DFT results

Within PET-OMat-S (machine-learned potential), neutral H_{i} in tetragonal W2MnB2 (space group #127) (vs. pure elements, 30 atoms/cell) (remark: not the ground state) is found to have a defect formation energy of 0.52 eV.

triclinic Ni13Rh2 (space group #2) was studied in r2SCAN, where its D(EF) equals 1.01 per eV per atom.

monoclinic Ba3SrPu2O9 (space group #12) was studied in r2SCAN, where its E above hull equals 34 meV atom⁻¹, its crystal binding energy relative to isolated atoms equals 5.79 eV/atom, its mass density equals 7.29 g/cm³ and its SOC-corrected formation energy equals -3.165 eV/atom.

trigonal BaZnAsO (space group #164) was studied in r2SCAN, where its lightness in the CIE L*a*b* color space equals 58, its redness (a*) equals 1, its yellowness (b*) equals -1 and its chroma in the CIE L*a*b* colour space equals 2.

Within r2SCAN+rVV10, NaBr(100) [Fm-3m] with a CsF(100) [Fm-3m] overlayer, lattice match 2 is found to have a separation work of 0.215 J m-2, a minimum atom–atom distance between film and substrate of 2.20 Å and a dipole potential step across the interface of -0.639 eV.

SrCaZnAs2 (space group Cmc21) (at 600 K) was studied in r2SCAN+rVV10, where its κL,a equals 1.8 W/(m K), its lattice thermal conductivity κl in the b direction equals 1.1 W/(m K) and its κ_lat (c axis) equals 1.2 W/(m K).

Within r2SCAN with spin–orbit coupling, holes in the valence band of tetragonal La2MoO6 (space group #121) is found to have a largest ratio of power factor to scattering time at room temperature of 30 ×10¹⁰ W/(m K² s), a largest ratio of power factor to scattering time at 600 K of 41 ×10¹⁰ W/(m K² s) and a largest ratio of power factor to scattering time at 900 K of 42 ×10¹⁰ W/(m K² s).

Within r2SCAN+rVV10, monoclinic K3Ba2US6 (space group #12) is found to have an E above hull of 0.0 meV atom⁻¹, a crystal binding energy relative to isolated atoms of 4.56 eV/atom, a mass density of 3.81 g/cm³ and a SOC-corrected formation energy of -1.931 eV/atom.

tetragonal SrLa2Cu (space group #99) was studied in PET-OMat-S (machine-learned potential), where its lowest optical-branch frequency at the BZ center (negative for an imaginary mode) equals 53.69 cm-1.

the orthorhombic Ba2YInSe5(1 0 0) surface (space group #36) (top layer a half layer of Ba2YInSe5, then Ba2YInSe5, from the bulk band edges) was studied in HSE06, where its surface ionization potential equals 5.29 eV.

tetragonal CoNi2Pt (space group #119) was studied in r2SCAN, where its total DOS at the Fermi energy calculated with SOC equals 0.99 per eV per atom and its atomisation energy per atom including spin-orbit effects equals 4.81 eV/atom.

MgSiAs2(100) [I-42d] on top of HfO2(111) [Fm-3m] was studied in r2SCAN+rVV10 with HSE06 band edges, where its valence-band edge of the film above that of the substrate equals 3.48 eV and its conduction-band edge of the film above that of the substrate equals -0.19 eV.